Calculated properties

intermetallic ZrCoAl₅ (P4/mmm, #123) by DFT-HSE06 (remark: doubtful: it includes the strain energy of another functional's geometry) → heat of formation -0.48 eV/atom
WOF₃ (P2₁2₁2₁, #19) by r²SCAN+U → heat of formation -2.60 eV/atom
yttrium copper selenide Y₂Cu₂Se (R3̄m, #166) by DFT-r2SCAN → heat of formation -0.95 eV/atom
magnesium zirconium fluoride MgZr₂F₁₀ (C2/c, #15) by DFT-r2SCAN → heat of formation -3.96 eV/atom
ordered Mg₀.₂Zn₀.₈Se₀.₆Te₀.₄ (Cm, #8) by r²SCAN-L (remark: doubtful: it includes the strain energy of another functional's geometry) → heat of formation -0.79 eV/atom
copper cadmium germanium sulfide (Cu₂CdGeS₄) (Pc, #7) by DFT-r2SCAN → heat of formation -0.52 eV/atom
ordered Mg₀.₅Cd₀.₅S (I4₁/amd, #141) by BEEF-vdW → heat of formation -1.03 eV/atom
CdIn2SnN4 (I-42m) by HSE06+D3 → heat of formation 0.08 eV/atom
Mg2SiGeSb4 (I-4) by DFT (LDA) → heat of formation -0.02 eV/atom
Co3Pt5 (P4/mmm) by DFT-PBEsol → heat of formation -0.09 eV/atom
CaLaAgTe₂Se (Cmcm, #63) by r²SCAN+rVV10 → heat of formation -1.50 eV/atom
potassium lead bismuth chloride KPb₂BiCl₈ (P2/m, #10) by r²SCAN+rVV10 → heat of formation -1.48 eV/atom
InBS₃ (C2/c, #15) by r²SCAN+rVV10 → heat of formation -0.59 eV/atom
TlGeSbI₆ (P312, #149) by PET-OMat-S (machine-learned potential) → heat of formation -0.55 eV/atom
CoNiGeSi₃ (R3m, #160) by DFT-r2SCAN → heat of formation -0.32 eV/atom
molybdenum platinum germanide MoPtGe (Pnma, #62) by DFT-HSE06 → heat of formation -0.25 eV/atom